compound & symmetry & lab value & method & remark & result \\
\hline
Ir$_{3}$In$_{2}$S$_{2}$ & R$\bar{3}$m, No. 166 & - & r2SCAN & - & lightness (L*) 76; CIE 1976 a* coordinate -2; CIE 1976 b* coordinate 10; C* (CIELAB color) 11 \\
Rb$_{3}$DyHo$_{2}$S$_{6}$ & C2/m, No. 12 & - & HSE06 & 4f levels left out & computed band gap 3.2 eV \\
beryllium telluride & F$\bar{4}$3m, No. 216 & refractive index = 2.65 (at 589 nm) & r2SCANh & of the electrons alone, at long wavelengths & index of refraction (n) 2.58; linear birefringence 0.000 \\
Y2Co2Se5 & P-4m2 & - & r2SCAN+rVV10 & - & crystallographic density D$_{x}$ 5.47 g/cm3; formation energy with respect to competing phases 44 meV atom⁻¹; cohesive energy per atom 4.88 eV atom⁻¹ \\
Ca$_{2}$Pd$_{3}$In & R$\bar{3}$m, No. 166 & - & r2SCAN & - & partial DOS of Ca 3d states at E$_{F}$ per eV and Ca atom 0.25; partial DOS of Pd 4d states at E$_{F}$ per eV and Pd atom 0.20; partial DOS of In 5s states at E$_{F}$ per eV and In atom 0.054; partial DOS of In 5p states at E$_{F}$ per eV and In atom 0.85 \\
Pnma LaGaO$_{3}$ (100) with an Im$\bar{3}$m Ta (110) overlayer & - & - & r2SCAN+rVV10 with HSE06 band edges & this method failed a lab check: a barrier's change between two metals on one substrate & n-type Schottky barrier height 1.22 eV; p-type Schottky barrier height 4.28 eV \\
FeIn$_{2}$TeSe$_{3}$ & P1, No. 1 & - & r2SCAN+rVV10 & - & energy above the convex hull 36 meV atom⁻¹; cohesive energy per atom 3.47 eV atom⁻¹; crystallographic density D$_{x}$ 5.39 g/cm3; formation enthalpy with spin-orbit coupling -0.492 eV atom⁻¹ \\
Se$_{2}$Br & C2/m, No. 12 & - & r2SCAN+rVV10 & - & CBM effective mass 0.37 m₀ \\